DFT results

- bismuth cuprate in #130: Meep, on r²SCAN+U with the gap of HSE06 wire-grid extinction ratio at 248 nm 10.1 dB, wire-grid transmittance at 248 nm 65 %
- Bi4Te2Se in R-3m, gap: HSE06, wavelength: 248, period: 100, width: 30, height: 150: Meep, on r²SCAN wire-grid extinction ratio at 248 nm 13.0 dB, wire-grid transmittance at 248 nm 42 %